SbAgSn2Al2 (space group P-6m2) was studied in PBE, where its unit cell volume equals 138.3 Å³, its number of formula units Z equals 1 and its volume per atom equals 23.06 Å³.
Within optB86b-vdW, ReIr3 (space group P63/mmc) is found to have a unit cell volume (Z = 2) of 115.3 Å³ and a volume per atom of 14.41 Å³.
CrMoRu6 (space group P-6m2) was studied in PBEsol, where its volume of the unit cell (8 atoms) equals 106.8 Å³.
GaAlSb2 (space group P-4m2) was studied in PBE, where its unit cell volume (4 atoms) equals 120.6 Å³.
Within r2SCAN+rVV10, SnGe2Se3 (space group P2_1/m) is found to have a conventional cell volume (Z = 2) of 303.8 Å³.
Within HSE06, TiMo3 (space group Immm) is found to have a unit cell volume (Z = 2) of 122.6 Å³ and a volume per atom of 15.33 Å³.
CaF2-type PtIn2 was studied in PBE, where its unit-cell volume equals 272.0 Å³ and its number of formula units Z equals 4.
Within MACE-MPA-0 (machine-learned potential), CGeSi10 (space group Cm) is found to have a unit-cell volume (Z = 2) of 452.9 Å³.
Within r2SCAN, BaMn2Ge4As3 (space group Amm2) is found to have a cell volume V of 471.4 Å³ and a number of formula units Z of 2.
RbLiH2Cl4 (space group I422) was studied in SevenNet-0 (machine-learned potential), where its unit cell volume equals 363.7 Å³ and its number of formula units Z equals 2.
CoCu5Sn6 (space group R-3) was studied in PBE, where its unit cell volume (hexagonal axes) equals 677.7 Å³, its number of atoms in the cell equals 36 and its volume per atom equals 18.83 Å³.
Within r2SCAN, V2SnSb3 (space group Cmcm) is found to have a unit cell volume (24 atoms) of 503.8 Å³ and a volume per atom of 20.99 Å³.
Li3N-type sodium nitride was studied in PBEsol, where its unit cell volume equals 80.14 Å³, its number of atoms in the cell equals 4 and its volume per atom equals 20.04 Å³.
Within LDA, UNiGa5 (space group P4/mmm) (remark: not the ground state; doubtful) is found to have a conventional cell volume (Z = 1) of 113.1 Å³ and a volume per atom of 16.16 Å³.
Within BEEF-vdW, Y2ZnIn (space group Amm2) is found to have a volume of the unit cell (8 atoms) of 207.8 Å³.
Within HSE06, Na2ZnBr2I2 (space group P1) is found to have a unit cell volume (7 atoms) of 275.9 Å³.